Computed values

FeK8S16Sb7 in C2 by r2SCAN+rVV10 -> unit cell volume 1823 Å³, number of atoms in the cell 64